Calculations on CuAgHgSiTe4 (#82) with PBEsol yield a formation energy of -0.07 eV/atom. With r2SCAN, we obtain for HfSi (Cmcm) a density of 10.17 g/cm³, an energy above competing phases of -81 meV/atom, a cohesive energy of 6.37 eV/atom and a states at Fermi level of 0.22 per eV per atom. In experiments on HfSi (FeB type, Pnma), the density is 10.27 g/cm³. Calculations on the ZnTe (110)/cubic CdS (110) heterojunction with r²SCAN+rVV10 with HSE06 band edges yield a valence offset (film less substrate) of 1.29 eV and a conduction offset (film less substrate) of 1.21 eV. With r2SCAN, we obtain for a (100)-oriented oP10-FeB4 surface (top layer a half-occupied layer of Fe, then B) a work function of 5.09 eV. With HSE06 + SOC, we obtain for electrons in La2Ti2O7 (C2/m) a Seebeck coefficient at 600 K (doping 1e+18 per cm³) of -766 μV/K, a Seebeck coefficient at 600 K (doping 1e+19 per cm³) of -568 μV/K, a Seebeck coefficient at 600 K (doping 1e+20 per cm³) of -370 μV/K and a Seebeck coefficient at 600 K (doping 1e+21 per cm³) of -177 μV/K. Calculations on the Ba-Cu-Au-Sn compound Ba2CuAu3Sn4 (#115) with r2SCAN yield a states at the Fermi level of 0.40 per eV per atom. Calculations on the cobalt silicide Co5Si (#10) with PBEsol+SOC yield a magnetic moment of 1.03 μB/atom. Calculations on the Hf-Ti-Zr-Ag compound Hf2TiZr6Ag3 (#65) (-1.5% equibiaxial strain in (001)) with PBEsol (remark: without LO-TO splitting) yield a highest zone-center phonon of 212 cm-1. Calculations on HfAuAl (F-43m) with r2SCAN yield an electron Frohlich coupling of 0.141, an electron polaron binding of 3.3 meV, an electron polaron mass of 0.41 m_e and a mean longitudinal polar phonon of 23 meV. With r²SCAN+rVV10, we obtain for the palladium telluride PdTe (#84) a density of 8.07 g/cm³, an energy above competing phases of 74 meV/atom, a cohesive energy of 3.78 eV/atom and a states at Fermi level of 0.15 per eV per atom. As measured, PdTe (P63/mmc) has a cohesive energy of 626 kJ/mol, or 3.24 eV per atom (heats of formation). As measured, PdTe (kotulskite, nickeline type, P63/mmc) has a density of 9.18 g/cm³. With r2SCAN, we obtain for the chromium iron carbide Cr2FeC (#62) a magnetisation of 0.41 T and a spin polarisation at Fermi level of 3 %. Calculations on Ag3Sc(PO4)2 (C2/m) with r2SCAN yield an electron effective mass of 0.63 m_e.